Q: What does r2SCAN+rVV10 give for Mn<sub>3</sub>CrS<sub>8</sub> (space group #166)?
A: The incompressibility is 36 GPa.

Q: What does DFT (r2SCAN) give for Cr at infinite dilution in Ni<sub>8</sub>GeSi<sub>7</sub> (space group #2) (remark: it replaces Ni; with a chemical potential of -0.64 eV for the replaced atom)?
A: The E<sub>sol</sub> relative to the pure solute element is 0.66 eV.

Q: What does r2SCAN+rVV10 give for LaGdSi<sub>2</sub>I<sub>2</sub> (space group #156)?
A: The absolute local spin moment on Gd including SOC is 7.05 μB.

Q: What does DFT (r2SCAN) give for Sr<sub>3</sub>V<sub>2</sub>O<sub>3</sub>S<sub>4</sub> (space group #173) (at a temperature of 300 K)?
A: The median mean free path of heat-carrying phonons is 18 nm, the median v<sub>g</sub> of heat-carrying phonons is 2.1 km/s and the median τ of heat-carrying phonons is 7.8 ps.